Calculated properties

Calculations on a film of LiBr (100) on AgScSe2 (10-14), coincidence cell 2 with r2SCAN+rVV10 with HSE06 band edges yield a VBO (LiBr relative to AgScSe2) of -2.29 eV and a CBO (LiBr relative to AgScSe2) of 2.49 eV.
With r2SCAN+rVV10 with HSE06 band edges, we obtain for a film of MgAl2Se4 (0001) on RbHoS2 (0001) (remark: 4f levels left out) a VBO (MgAl2Se4 relative to RbHoS2) of -1.56 eV and a CBO (MgAl2Se4 relative to RbHoS2) of -2.76 eV.